compound & symmetry & case & method & result \\
\hline
Sc₃C (scandium carbide) & R3̄m, #166 & (011̄2) slab, Sc termination above ScC & DFT (r2SCAN) & sphere-integrated magnetic moment of the topmost scandium atoms 0.18 μB \\
intermetallic ScNbCo₂Bi₂ & Pmn2₁, #31 & (010) slab, ScBi termination above Co, from the bulk band edges & DFT (r2SCAN) & VBM depth below vacuum 3.9 eV \\